1. orthorhombic lanthanum tantalate: MACE-MPA-0+D3(BJ) (machine-learned potential) unit cell volume 330.2 Å³, number of formula units Z 4
2. Ga$_{2}$Ge$_{7}$ (space group Cmc2$_{1}$, orthorhombic): DFT-r2SCAN unit cell volume (72 atoms) 1634 Å³
3. Bi2Sb2SeTe5 (space group Imm2): DFT-r2SCAN unit cell volume 647.2 Å³, number of formula units Z 2, volume per atom 32.36 Å³
4. VCrH$_{4}$ (space group R$\bar{3}$m, rhombohedral): DFT-r2SCAN unit cell volume (hexagonal axes, Z = 3) 118.6 Å³
5. α-lithium aluminate: PET-OMat-S (machine-learned potential) unit cell volume (hexagonal axes) 99.04 Å³, number of atoms in the cell 12
6. Be$_{3}$ZnTe$_{3}$S (space group R3m, rhombohedral): DFT-PBEsol unit cell volume (hexagonal axes) 511.3 Å³, number of formula units Z 3
7. Ni31Si12 (space group P321): optB86b-vdW unit cell volume 466.6 Å³, number of atoms in the cell 43
8. BaAg$_{2}$SbSi (space group I4mm, tetragonal): DFT-r2SCAN unit cell volume 244.9 Å³, number of formula units Z 2
9. SnGe2SiO8 (space group Pmmm): DFT-r2SCAN unit cell volume 231.5 Å³, number of formula units Z 2, volume per atom 9.646 Å³
10. CaZnHf$_{2}$O$_{6}$ (space group P4/mmm, tetragonal): DFT-PBEsol unit cell volume 132.6 Å³, number of formula units Z 1, volume per atom 13.26 Å³
11. MoSn$_{2}$S$_{4}$Se$_{2}$ (space group C2/m, monoclinic): rev-vdW-DF2 unit cell volume (Z = 2) 404.4 Å³
12. MgBe$_{4}$S$_{2}$Se$_{3}$ (space group R3m, rhombohedral): DFT-r2SCAN unit cell volume (hexagonal axes) 530.4 Å³, number of atoms in the cell 30
13. YNiC$_{2}$ (space group Amm2, orthorhombic): DFT (LDA) unit cell volume 91.87 Å³, number of atoms in the cell 8
14. RhCo (space group R$\bar{3}$m, rhombohedral): DFT-PBEsol unit cell volume (hexagonal axes, Z = 3) 73.31 Å³
15. CaLaN2H (space group P63mc): DFT-PBEsol unit cell volume (10 atoms) 139.6 Å³, volume per atom 13.96 Å³
16. SrCaAgGa (space group F$\bar{4}$3m, cubic): DFT-r2SCAN unit cell volume 433.8 Å³, number of formula units Z 4
17. Mg$_{10}$Hg$_{2}$B$_{18}$O$_{39}$ (space group Cm, monoclinic): DFT-r2SCAN unit cell volume 1283 Å³, number of formula units Z 2, volume per atom 9.300 Å³
18. Sn$_{3}$Te$_{4}$ (space group C2/m, monoclinic): r²SCAN+rVV10 unit cell volume 444.6 Å³, number of atoms in the cell 14, volume per atom 31.76 Å³
19. pyrite-type manganese ditelluride: revPBE+D3 (remark: D3 may have made this false) unit cell volume 267.2 Å³, number of atoms in the cell 12
20. InGa$_{3}$As$_{2}$P$_{2}$ (space group Pm, monoclinic): PET-OMAD-S (machine-learned potential) unit cell volume (8 atoms) 181.2 Å³
21. InSb3Se2Te4 (space group Pm): PET-OMat-S+D3(BJ) (machine-learned potential) unit cell volume 291.7 Å³, number of atoms in the cell 10
22. Cd2Nb2O7 (space group I-42d): HSEsol unit cell volume 545.6 Å³, number of formula units Z 4
23. Y5ScIn2O2 (space group Amm2): DFT-PBEsol unit cell volume 422.6 Å³, number of atoms in the cell 20, volume per atom 21.13 Å³
24. NiAl$_{2}$(P$_{2}$S$_{6}$)S$_{2}$ (space group C2/m, monoclinic): r²SCAN+rVV10 unit cell volume (Z = 2) 516.9 Å³, volume per atom 19.88 Å³
25. CsK2BiF6 (space group Pmmm): DFT-HSE06 unit cell volume (Z = 1) 197.4 Å³, volume per atom 19.74 Å³
26. ZrSnSi$_{8}$C$_{10}$ (space group R3m, rhombohedral): DFT-PBEsol unit cell volume (hexagonal axes) 683.0 Å³, number of formula units Z 3
27. AuSnSb (space group P3m1): DFT-r2SCAN unit cell volume 75.02 Å³, number of atoms in the cell 3
28. CrMo2O6 (space group P42/mnm): r²SCAN+U unit cell volume 196.2 Å³, number of atoms in the cell 18
29. antimony (space group P6$_{3}$/mmc, hexagonal): PBE+D3(BJ) unit cell volume (2 atoms) 56.86 Å³, volume per atom 28.43 Å³
30. Cr$_{2}$AlGe$_{3}$ (space group C2, monoclinic): DFT-r2SCAN unit cell volume 175.7 Å³, number of formula units Z 2
31. AuTaH6 (space group R-3m): DFT-r2SCAN unit cell volume (hexagonal axes) 167.3 Å³, number of formula units Z 3
32. Ca$_{4}$Cu$_{6}$AlInSn$_{8}$ (space group I$\bar{4}$2m, tetragonal): SG4 unit cell volume 862.3 Å³, number of formula units Z 2